Crystal  Symmetry  System  Theory  Result
MgIr4Al3  P4/mmm  -  r2SCAN meta-GGA  occupation n_5d per Ir atom 8.3; centroid of the occupied Ir 5d PDOS (EF = 0) -3.18 eV; occupation n_3p per Al atom 2.3; centroid of the occupied Al 3p PDOS (EF = 0) -4.68 eV
HfMo2O  Cmmm, orthorhombic  -  DFT (PBEsol)  frequency of the lowest Γ-point optical mode (negative values denote imaginary frequencies) -92.01 cm^-1
K2Se5  P212121  -  r2SCAN+rVV10  density-of-states mass of conduction electrons 1.4 m0; NC (300 K) 4.1e+19 per cm³; energy separation between the two lowest conduction bands 0.26 eV; effective mass (holes) 3.3 m0; hole density-of-states effective mass 5.2 m0; effective density of states for holes at T = 300 K 3e+20 per cm³
Rh2AuAl  P4/mmm, tetragonal  -  r2SCAN meta-GGA  occupation n_4d per Rh atom 8.5; centroid of the occupied Rh 4d PDOS (EF = 0) -2.29 eV; occupation n_5d per Au atom 9.7; centroid of the occupied Au 5d PDOS (EF = 0) -4.14 eV; occupation n_3p per Al atom 2.0; centroid of the occupied Al 3p PDOS (EF = 0) -4.13 eV
Gd4Hf3O12  P-1, triclinic  -  r2SCAN meta-GGA  stiffness matrix element C45 -0.6 GPa; stiffness matrix element C46 4.3 GPa; stiffness matrix element C56 7.7 GPa
BaRhIr2Ga4  R-3m  -  r2SCAN meta-GGA  unscreened plasma frequency 3.86 eV; root mean square (RMS) electron velocity on the Fermi surface 5.24 ×10⁵ m/s; electrical resistivity times electron MFP 18.9 ×10⁻¹⁶ Ω m²; ωp,min 2.05 eV; maximum Drude plasma frequency 4.50 eV; ρ × λ (best axis) 14.5 ×10⁻¹⁶ Ω m²
KRuBi2O6  R3, rhombohedral  (0001) plane strained biaxially by -3.6%, remaining dimensions unchanged  PBEsol+DMFT  maximum dynamically screened moment of a d shell in the paramagnetic state 1.247 Bohr magnetons; largest unscreened (instantaneous) d-shell local moment 1.918 Bohr magnetons; quasiparticle mass enhancement factor m*/mb 2.590
Cu2HfS3  P21/m, monoclinic  -  r2SCAN shifted to the HSE06 gap  zero-frequency electronic refractive index 2.88; optical permittivity ε_opt 8.32; 589 nm refractive index 3.28; Δn(λ → ∞) 0.046; double refraction for 589 nm light 0.064; direct-transition absorption onset at α = 1 × 10⁴ cm⁻¹ 1.64 eV
(001)-oriented Ti4NbN5 surface  I4/m, tetragonal  -  r2SCAN meta-GGA  E_vac − EF 2.81 eV
NaV3O6  P-1, triclinic  -  r2SCAN+U  valence band edge splitting ΔEv between spin channels 2.22 eV; conduction band edge splitting ΔEc between spin channels 0.91 eV
Co4Be3B  P4/mmm, tetragonal  -  r2SCAN meta-GGA  Fermi-level density of states 0.48 per eV per atom
Pb2Ac2O7  Imma, orthorhombic  -  HSE06 hybrid DFT  calculated Eg (direct) 1.40 eV; calculated band gap including spin-orbit coupling 1.40 eV